Simulation summary

Crystal  Symmetry  Case  Functional  Remark  Result
monoclinic hafnium oxide  -  Si_Hf–Ta_Hf  HSE06  -  pairing energy for (Si_Hf-Ta_Hf)•• formed from Si_Hf• + Ta_Hf• (energy released on pairing) 0.11 eV; pairing energy for (Si_Hf-Ta_Hf)• formed from Si_Hf× + Ta_Hf• (energy released on pairing) 0.38 eV; pairing energy for (Si_Hf-Ta_Hf)× formed from Si_Hf× + Ta_Hf× (energy released on pairing) 0.27 eV; pairing energy for (Si_Hf-Ta_Hf)′ formed from Si_Hf′ + Ta_Hf× (energy released on pairing) 0.20 eV
alpha-quartz SiO2  P3221  Mg on Si's site next to Zr on Si's site  HSE06  Mg_Si–Zr_Si(0) has rearranged away from the named sites; the host may rearrange around Mg_Si–Zr_Si(0); the host may rearrange around Mg_Si(+1); a lower state of Mg_Si(+1) may be missing  pairing energy for Fermi energy at the valence band edge (energy released on pairing) 0.89 eV